We ran MACE-MPA-0 (machine-learned potential) on rubidium copper chromium telluride (RbCuCrTe₂) [I-4m2, tetragonal] and found that its unit cell volume (10 atoms) is 293.9 Å³.
We ran PET-MAD-S 1.6 (machine-learned potential) on ordered Cs₀.₅Rb₀.₅F₂ [Cmmm, orthorhombic] and found that its unit cell volume (12 atoms) is 246.6 Å³ and its volume per atom is 20.55 Å³.
We ran r2SCAN meta-GGA on intermetallic V₃PdCu [I4mm, tetragonal] and found that its unit cell volume (Z = 2) is 134.2 Å³ and its volume per atom is 13.42 Å³.
When ZrPd7As2 [I4/mmm] is calculated with r2SCAN meta-GGA, the unit cell volume is 330.2 Å³ and the number of formula units Z is 2.
We ran r2SCAN meta-GGA on intermetallic CaPdAl₃ [Pnma, orthorhombic] and found that its unit cell volume (Z = 4) is 386.2 Å³.
When CdZn5S6 [P3m1] is calculated with PBE+D3, the unit cell volume (Z = 1) is 245.7 Å³.
We ran r2SCAN meta-GGA on AgBaFS [P4/nmm, tetragonal] and found that its unit cell volume (Z = 2) is 168.8 Å³.
We ran r²SCAN+rVV10 on B₃O₅Rb [P2₁2₁2₁, orthorhombic] and found that its unit cell volume is 430.9 Å³ and its number of atoms in the cell is 36.
When LiSScSe [P3m1, trigonal] is calculated with WC, the unit cell volume (Z = 1) is 82.86 Å³.
When C₂N₅Nb₆Zr [Imm2, orthorhombic] is calculated with HSE06 hybrid DFT, the unit cell volume (28 atoms) is 305.2 Å³ and the volume per atom is 10.90 Å³.
We ran r²SCAN+U on cesium potassium titanium fluoride (Cs₂KTiF₆) [Immm, orthorhombic] and found that its unit cell volume is 377.6 Å³, its number of atoms in the cell is 20 and its volume per atom is 18.88 Å³.
We ran r²SCAN+rVV10 on intermetallic SrHfBi₂ [R-3m, rhombohedral] and found that its unit cell volume (hexagonal axes) is 376.9 Å³ and its number of atoms in the cell is 12.
When cerium niobium nitride (CeNb₂N₄) [Cmcm, orthorhombic] is calculated with r2SCAN meta-GGA, the unit cell volume is 338.8 Å³ and the number of formula units Z is 4.
We ran r2SCAN meta-GGA on Cl₂Xe [I4/mmm, tetragonal] and found that its unit cell volume is 285.3 Å³, its number of atoms in the cell is 6 and its volume per atom is 47.55 Å³.
When intermetallic Pt₂CuAl [P3m1, trigonal] is calculated with EAM (force field), the unit cell volume (4 atoms) is 57.09 Å³.
When Ga2WN4 [I-42d] is calculated with r2SCAN meta-GGA, the unit cell volume is 350.6 Å³, the number of atoms in the cell is 28 and the volume per atom is 12.52 Å³.
When AsIn₄N₂P [I-4, tetragonal] is calculated with DFT-LDA, the unit cell volume is 320.1 Å³ and the number of atoms in the cell is 16.
We ran vdW-DF2 on mercury bromide (HgBr₃) [C2, monoclinic] (remark: doubtful: it relaxed to a cell whose proportions differ from the given one's by over 8%) and found that its unit cell volume is 585.3 Å³ and its number of formula units Z is 4.
When TiGa2Al [I-4m2] is calculated with SevenNet-l3i5 (machine-learned potential), the unit cell volume is 127.7 Å³ and the number of atoms in the cell is 8.
We ran r²SCAN+rVV10 on TeO2 [P21/c] and found that its unit cell volume (12 atoms) is 186.0 Å³.
We ran r2SCAN meta-GGA on yttrium zinc selenide (Y₂ZnSe) [Cmcm, orthorhombic] and found that its unit cell volume (16 atoms) is 381.4 Å³.
We ran r2SCAN meta-GGA on PtInAl [P4/mmm] and found that its unit cell volume is 233.5 Å³ and its number of formula units Z is 4.
We ran MACE-MPA-0 (machine-learned potential) on intermetallic PdAuSn₈ [C222, orthorhombic] and found that its unit cell volume is 507.9 Å³ and its number of atoms in the cell is 20.
When silver zirconium nitride (AgZr₆N₄) [Cmcm, orthorhombic] is calculated with r2SCAN meta-GGA, the unit cell volume (44 atoms) is 642.0 Å³.